Simulation summary

Crystal; Space group; Theory; Remark; Ratio of electrical conductivity to relaxation time at 600 K without doping [×10¹⁸ per Ω m s]; Ratio of electrical conductivity to relaxation time at 900 K without doping [×10¹⁸ per Ω m s]
ZnBiO3; No. 146; r2SCAN + SOC; The undoped crystal's own electrons and holes change the coefficient by 10 μV/K or more up to 10¹⁸ per cm³ at 600 K and up to 10¹⁹ at 900 K, and the second set's often at heavier doping and lower temperature too. Those values, of which some even have their sign reversed, hang on the gap, and on giving electrons and holes the same relaxation time. r2SCAN usually makes a gap too narrow. HSE06 gives these bands a gap of 1.46 eV; 0.0042; 0.095